Computed values

IrSbTe (P2$_{1}$3), nitrogen at the tellurium position (N$_{\mathrm{Te}}$) by r²SCAN with HSE06 band edges (remark: further charges may be stable) → zero-phonon energy for electron capture at a centre of charge 0 0.67 eV, reorganization energy for electron capture by the q = 0 defect 0.52 eV, average phonon energy for electron capture in charge state 0 23 meV, lower limit of the Huang-Rhys parameter for electron capture at q = 0 22.2, classical electron capture barrier ΔE$_{b}$ (initial charge 0) 0.01 eV